First-principles data

r2SCAN run on Y₂RuRh [P4/mmm, No. 123] finished: reflectance at 450 nm = 37 %, reflectance at 550 nm = 44 %, reflectance at 633 nm = 50 %, reflectance at 650 nm = 52 %
r2SCAN run on Li₃YN₂ [Ia-3, No. 206], (111) surface finished: surface IP = 2.4 eV
r2SCAN run on Zr₆RuTe₂ [P-62m, No. 189] finished: Zr 4d partial density of states at the Fermi level per eV per Zr atom = 0.80, Ru 4d partial density of states at the Fermi level per eV per Ru atom = 0.48, Te 5s partial density of states at the Fermi level per eV per Te atom = 0.009, Te 5p partial density of states at the Fermi level per eV per Te atom = 0.045
HSE06 run on BaTiF₅ [C2/c, No. 15] finished: magnitude of the largest Ti magnetic moment within atomic spheres = 0.70 Bohr magnetons